First-principles data

HSE06+D3(BJ) predicts that a nanosheet of Ta2CrS5Se (Cm) (2L) has an electronic DOS in a window of about ±0.2 eV centered on the Fermi energy of 0.227 states/eV per atom, a spin polarization around the Fermi energy of -100 % and a highest spin moment of any atom of 2.640 μB. DFT (r2SCAN) predicts that BaYF5 (P4/mmm) has a heat of formation of -4.36 eV atom⁻¹. hybrid DFT (HSE06) predicts that Li2PbUSe4 (P2/m) has a theoretical electronic band gap of 1.72 eV. DFT (r2SCAN) predicts that Na2Ba6Nb2O9(PO4)2 (P-3m1) has an energy of the self-trapped electron level below the conduction band edge of 1.52 eV and an electron self-trapping energy of 0.44 eV.